DFT results

- Y₂PdAgGa₄ (space group Amm2): DFT-r2SCAN volume of the unit cell (Z = 2) 299.8 Å³
- Ga₄BAs₅ (space group I4̄m2): CHGNet 0.3.0 (machine-learned potential) volume of the unit cell (20 atoms) 424.9 Å³
- orthorhombic BeSiN2 (space group Pna21): DFT-PBE volume of the unit cell 135.8 Å³, number of atoms in the cell 16
- Zn₂Ge₂AsP₃ (space group C2): DFT-r2SCAN volume of the unit cell 328.2 Å³, number of atoms in the cell 16, volume per atom 20.51 Å³
- Ca2NiP (space group Amm2): mBEEF volume of the unit cell 177.7 Å³, number of atoms in the cell 8
- A15 V3Ga (space group Pm-3n): DFT-HSE06 volume of the unit cell (Z = 2) 106.3 Å³
- Sn₃Si (space group Fmm2): DFT-PBEsol volume of the unit cell 546.1 Å³, number of formula units Z 4
- La₆Pd₃ZnSn₂ (space group Amm2): DFT-r2SCAN volume of the unit cell (Z = 2) 684.0 Å³, volume per atom 28.50 Å³
- InGa₄Sb₅ (space group Imm2): DFT-PBEsol volume of the unit cell 593.5 Å³, number of formula units Z 2
- Rb₂KTeH (space group P4/mmm): DFT-r2SCAN volume of the unit cell 168.8 Å³, number of formula units Z 1, volume per atom 33.76 Å³
- CaLa₅S₈ (space group I4̄): DFT-r2SCAN volume of the unit cell (Z = 2) 666.7 Å³, volume per atom 23.81 Å³
- TbNi₂Sn (space group Fm3̄m): DFT-r2SCAN volume of the unit cell 267.7 Å³, number of atoms in the cell 16